First-principles data

With PBEsol, we obtain for WTa₅Nb (space group Cm) a volume of the conventional unit cell of 242.5 Å³ and a number of atoms in the cell of 14. With PBEsol, we obtain for ZrRhAs (space group F4̄3m) a volume of the conventional unit cell (12 atoms) of 219.8 Å³. Calculations on B₂NP (space group R3m) with PET-OMat-S (machine-learned potential) yield a volume of the conventional unit cell (hexagonal axes) of 105.6 Å³, a number of atoms in the cell of 12 and a volume per atom of 8.801 Å³. With r2SCAN, we obtain for Li₃LuF₆ (space group P3̄1c) a volume of the conventional unit cell of 242.0 Å³ and a number of formula units Z of 2. Calculations on BaAg₂GeSSe₃ (space group P1) with HSE06 yield a volume of the conventional unit cell of 212.1 Å³ and a number of formula units Z of 1. With r2SCAN, we obtain for bcc molybdenum a volume of the conventional unit cell (2 atoms) of 31.39 Å³ and a volume per atom of 15.70 Å³. Calculations on VZn₃Ga₃ (space group R3̄m) with PBEsol yield a volume of the conventional unit cell (hexagonal axes, Z = 3) of 322.2 Å³. With r2SCAN, we obtain for FeZn₂Al₄Ga₂ (space group Amm2) a volume of the conventional unit cell of 266.2 Å³ and a number of formula units Z of 2.